First-principles data

NaBO2 (R-3c) by DFT (PBEsol) -> unit cell volume (hexagonal axes) 783.4 Å³, number of formula units Z 18
yttrium disilicide (I4/mmm) by r2SCAN meta-GGA -> conventional cell volume (6 atoms) 114.8 Å³
Cu2LiNa3As2 (Pm) by PET-MAD-S 1.6 (machine-learned potential) -> volume of the conventional unit cell 156.5 Å³, number of formula units Z 1, volume per atom 19.56 Å³
AgLaOSe (P4/nmm) by SevenNet-l3i5 (machine-learned potential) -> volume of the unit cell (Z = 2) 163.2 Å³
Ag2Au (I4/mmm) by DFT (PBE) -> conventional cell volume (6 atoms) 107.1 Å³
ordered Mg0.25Cd0.75Se (P-43m) by r2SCAN meta-GGA -> conventional cell volume (8 atoms) 225.3 Å³, volume per atom 28.16 Å³
Sc2Ge2Te5 (P-3m1) by rev-vdW-DF2 -> volume of the conventional unit cell 256.9 Å³, number of atoms in the cell 9
Al4Ni5Co3 (P3m1) by SevenNet-l3i5 (machine-learned potential) -> volume of the unit cell 139.3 Å³, number of atoms in the cell 12
K2Ni3F9 (Cmmm) by r2SCAN+U -> cell volume V 362.9 Å³, number of atoms in the cell 28
MgCaNCl (I-4m2) by WC -> volume of the unit cell 270.8 Å³, number of formula units Z 4, volume per atom 16.93 Å³
Nowotny–Juza lithium zinc phosphide by r2SCANh -> unit cell volume 185.8 Å³, number of atoms in the cell 12
Mo4S3Se5 (Pm) by PBE+D3(BJ) -> unit cell volume 226.6 Å³, number of formula units Z 1
HgK (P-1) by DFT (PBEsol) -> volume of the conventional unit cell (Z = 4) 286.6 Å³
SnLiAs (R-3m) by rVV10 -> volume of the unit cell (hexagonal axes, Z = 6) 422.9 Å³
ordered W0.5Mo0.5S2 (Pm) by PBE+D3(BJ) -> unit cell volume (12 atoms) 211.4 Å³
Ca9Te2SeC9 (P-62m) by r2SCAN meta-GGA -> conventional cell volume 422.3 Å³, number of formula units Z 1, volume per atom 20.11 Å³
CdHg3Se3S (R3m) by DFT (PBEsol) -> unit cell volume (hexagonal axes, 24 atoms) 669.8 Å³
Cd4SeTe3 (Cmmm) by PET-OMat-S (machine-learned potential) -> cell volume 440.9 Å³, number of formula units Z 2, volume per atom 27.56 Å³
PbHfSr2O6 (I4/m) by SCAN -> volume of the conventional unit cell 281.4 Å³, number of atoms in the cell 20, volume per atom 14.07 Å³
Ni3CoY2P4 (P-4m2) by r2SCAN meta-GGA -> unit-cell volume (10 atoms) 141.5 Å³
gupeiite (triiron silicide) by DFT (PBEsol) -> conventional cell volume (16 atoms) 171.6 Å³
TiCa4N4 (P-1) by MACE-MPA-0 (machine-learned potential) -> unit cell volume 286.6 Å³, number of atoms in the cell 18
TiYOF5 (I4mm) by r2SCAN meta-GGA -> cell volume 275.4 Å³, number of formula units Z 2, volume per atom 17.21 Å³
Ni2Zr3CoSi3 (P3m1) by r2SCAN+rVV10 -> cell volume (9 atoms) 147.8 Å³, volume per atom 16.42 Å³